First-principles data

- orthorhombic CoNiCuS4 [Imma]: r2SCAN Im ε_inter at ħω = 0.5 eV 12, Im ε_inter at ħω = 0.75 eV 16, Im ε_inter at ħω = 1 eV 18, Im ε_inter at ħω = 1.25 eV 19, Im ε_inter at ħω = 1.5 eV 19, Im ε_inter at ħω = 2 eV 15